Calculated properties

[r2SCAN] Ni2Pt7 in P-31m: maximum on-site magnetic moment = 1.25 μ_B, volume magnetization μ_0M = 0.00 T, absolute DOS spin polarization at E_F = 0.00 %, lowest energy among non-FM spin configurations, referenced to FM = -21 meV per magnetic atom